## SnMg3SrN4 in Cm
r²SCAN results
total magnetic moment: 0.00 μB/formula unit

## Co6BGe2 in P-62m
GGA-PBEsol results
remark: another spin order may be lower
total spin moment: 5.41 μB per formula unit

## Al2CuMo in P4/mmm
OFR2 results
remark: other calculations of this phase find no net moment
total magnetic moment: 0.52 μB/formula unit

## AlZn3Y4 in Pmmm
r²SCAN results
net magnetic moment: 0.00 μB/formula unit

## SrGeAs2 in I-42d
r2SCAN+rVV10 results
net magnetic moment per formula unit: 0.00 μB

## Zn3Pt12Cr in P4/mmm
HSE results
remark: another spin order may be lower
total spin moment per formula unit: 2.52 μB

## SrCsI3 in Cmcm
r2SCAN+rVV10 results
total magnetic moment: 0.00 μB/formula unit

## ScRe4Si2 in P42/mnm
GGA-PBEsol results
magnetic moment per formula unit: 0.00 μB

## Al4Co3 in I4/mmm
r2SCAN+rVV10 results
remark: another spin order may be lower
total spin moment per formula unit: 3.62 μB

## Zn2AuRe2SbO14 in P-31c
r2SCAN+rVV10 results
net moment per formula unit: 0.00 μB

## MoCdF6 in R-3
HSE results
remark: doubtful: it relaxed to a cell whose proportions differ from the given one's by over 8%
total magnetic moment: 2.0 μB per formula unit

## Pb2Co3 in R-3m
LDA results
remark: another spin order may be lower
magnetic moment: 3.36 μB/formula unit